Task: estimate the HSE06 result for Ti$_2$Te [C2/m, No. 12].
Answer: maximum magnitude of the atomic-sphere moment μ(Ti) 0.99 Bohr magnetons